Simulation summary

When Al$_{2}$CuAsSe$_{2}$ (space group I-4m2, no. 119) is calculated with r2SCAN meta-GGA, the mean linear thermal expansivity at 100 K is 3.1 ppm/°C, the mean linear thermal expansivity at 200 K is 6.2 ppm/°C, the mean linear thermal expansivity at room temperature is 7.2 ppm/°C, the mean linear thermal expansivity at 400 K is 7.7 ppm/°C, the mean linear thermal expansivity at 500 K is 7.9 ppm/°C and the mean linear thermal expansivity at 700 K is 8.1 ppm/°C.
We ran DFT-LDA on Ba2LaSbO6 (space group R-3) (-0.5% biaxial strain in the (0001) plane) and found that its calculated E$_{g}$^dir is 4.074 eV.
We ran r2SCAN meta-GGA on the Sc-Ir-Ga compound Sc$_{2}$IrGa (space group Fm-3m, no. 225) and found that its imaginary dielectric function ε$_{2}$ (interband only) at 3 eV is 14 and its imaginary dielectric function ε$_{2}$ (interband only) at 5 eV is 13.
We ran HSE06 hybrid DFT on UHTeBr (space group R3m) and found that its calculated smallest direct gap is 0.86 eV.